First-principles data

Crystal & Symmetry & Method & Result \\
\hline
rhombohedral CdAl4Sb4S & R3m, rhombohedral & r2SCAN+rVV10 & formation energy -0.36 eV per atom \\
Ti3C2 MXene & P63/mmc & DFT-r2SCAN & V/N 12.3 A^3/atom \\